DFT results

GaInAu₂Se₂Te₂ (No. 5)
functional: rVV10
remark: doubtful: it includes the strain energy of another functional's geometry
formation energy per atom: -0.18 eV/atom

HgYCsSe₃ (No. 63)
functional: DFT-LDA
formation energy per atom: -1.28 eV/atom

TiHf₃RbN₅ (No. 156)
functional: r²SCAN
formation energy per atom: -1.59 eV/atom

PdRhP (No. 216)
functional: r²SCAN
formation energy per atom: -0.62 eV/atom